Simulation summary

yttrium pyrogermanate (C2/m, no. 12) was studied in HSE06 hybrid DFT, where its heat of formation equals -2.72 eV/atom.
Within r2SCAN+U, Li3BiW4O16 (P2/c) is found to have a heat of formation of -2.07 eV/atom.
Y4Ru2Zn2BC (Pmma, no. 51) ((2+2) SL) was studied in HSE06 hybrid DFT (remark: doubtful: it includes the strain energy of another functional's geometry), where its heat of formation equals -0.44 eV/atom.
Fr4Mn3F10 (I4/mmm) was studied in r2SCAN+U, where its heat of formation equals -2.95 eV/atom.